Simulation summary

Q: What does DFT (PBEsol) give for SrO3 (space group P-421m)?
A: The E_f is -1.46 eV per atom.

Q: What does HSE06 hybrid DFT give for CsScCdI6 (space group P312, #149)?
A: The computed VBM–CBM gap is 3.17 eV.

Task: estimate the HSE06 hybrid DFT result for Hg4SeS3 (space group P3_221, #154).
Answer: computed smallest direct gap 2.05 eV

Task: estimate the r2SCAN meta-GGA result for CaLaGa4 (space group Immm, #71).
Answer: La quadrupolar coupling magnitude 15.7 MHz, La NQR frequency ν_NQR (highest line) 3.35 MHz, Vzz at the Ga nucleus 3.17 ×10²¹ V/m², Ga quadrupolar asymmetry parameter ηQ 0.01, Ga quadrupolar coupling magnitude 13.1 MHz and Ga NQR frequency ν_NQR (highest line) 6.54 MHz

Task: estimate the r2SCAN meta-GGA result for Zr3NiRhAuAl3 (space group P-6, #174).
Answer: avg. Bader vol. (Zr) 14.2 Å^3, avg. Bader vol. (Ni) 24.9 Å^3, avg. Bader vol. (Rh) 25.7 Å^3, avg. Bader vol. (Au) 28.9 Å^3 and avg. Bader vol. (Al) 10.9 Å^3

Task: estimate the r2SCAN meta-GGA result for Cu4Al (space group P2_13, #198).
Answer: vibrational free energy F_vib at T = 50 K 34 meV/atom, vibrational free energy F_vib at T = 100 K 31 meV/atom, vibrational free energy F_vib at T = 200 K 14 meV/atom, vibrational free energy F_vib at T = 298 K -13 meV/atom, vibrational free energy F_vib at T = 600 K -140 meV/atom and vibrational free energy F_vib at T = 1000 K -367 meV/atom

Q: What does HSE06 hybrid DFT give for calcium substituting for hafnium paired with a lithium interstitial (Ca_Hf–Li_i) in baddeleyite-type HfO2 (remark: the host may rearrange around Ca_Hf–Li_i(+1))?
A: The metastable (+1/0) CTL above the VBM is 1.18 eV and the metastable (+1/0) CTL below the CBM is 4.50 eV.

Q: What does r2SCAN with spin–orbit coupling give for NiPd5 (space group R32)?
A: The magnetization due to electron spin is 0.36 T.

Q: What does DFT (PBEsol) give for ZnNi2AuN (space group P4/mmm, #123) (at the lattice parameters of MgNi2AuN)?
A: The lowest optical phonon frequency at Γ (imaginary shown as negative) is 43.77 cm^-1.

Task: estimate the r2SCAN meta-GGA result for carbon diffusing interstitially in garnet Y3Al5O12 (charge state +4).
Answer: migration energy (Em) for three-dimensional transport 2.13 eV

Task: estimate the HSE06 hybrid DFT result for Cu3Se2S (space group Cc, #9).
Answer: computed VBM–CBM gap 0.00 eV

Task: estimate the r2SCAN+rVV10 result for galenobismutite (PbBi2S4).
Answer: Bi–S nearest-neighbor distance 2.67 Å and Pb–S nearest-neighbor distance 2.84 Å